Calculated properties

According to HSE06, Tl2CdO2 [P-3m1] has a computed least direct gap of 2.00 eV.
According to r2SCAN+rVV10, the BaPd (010)/pentatitanium trisilicide (10-10) interface has a work of separation of 1.67 J/m², a shortest distance across of 2.56 Å and a contact potential of -1.61 eV.
At the r2SCAN+U level, ZnCrP2O7 [P-1] shows a mean phonon frequency (Zn) of 161 cm-1, a mean phonon frequency (Cr) of 225 cm-1, a mean phonon frequency (P) of 645 cm-1 and a mean phonon frequency (O) of 523 cm-1.
At the r2SCAN level, Nb6MnRu5 [Immm] shows a plasma frequency of 3.18 eV, a rms Fermi velocity of 2.83 ×10⁵ m/s, a resistivity times mean free path of 15.1 ×10⁻¹⁶ Ω m², a lowest plasma frequency of 2.39 eV, a highest plasma frequency of 3.81 eV and a resistivity times mean free path along best axis of 10.7 ×10⁻¹⁶ Ω m².
At the r2SCAN level, a (101) slab of tau-MnAl [P4/mmm] (top layer MnAl, then MnAl) shows a tensile surface stress averaged over directions of 0.4 N/m.
According to r2SCAN, NiPtCu2 [C2/m] has a mean Bader charge (Ni) of 0.16 e, a mean Bader charge (Pt) of -0.57 e and a mean Bader charge (Cu) of 0.20 e.
At the r2SCAN+U level, pyroxmangite (MnSiO3) shows a bulk over shear modulus of 2.10, a longitudinal sound speed of 6.57 km/s, a transverse sound speed of 3.55 km/s, a mean sound speed of 3.96 km/s, a Debye temperature of 521 K and a minimum lattice thermal conductivity of 1.5 W/(m K).
At the r2SCAN level, the (110) surface of MoCu [P4/mmm] (9.1 Å film) shows a mean distance to the nearest neighbour of 2.508 Å, a distance between the film's outermost nuclei of 7.087 Å and a shortest distance between two atoms of 2.467 Å.